Formula, Symmetry, Functional, Volume [Å³/atom]
TmRh₄B₄ (thulium rhodium boride), P4₂/nmc, r²SCAN, 11.5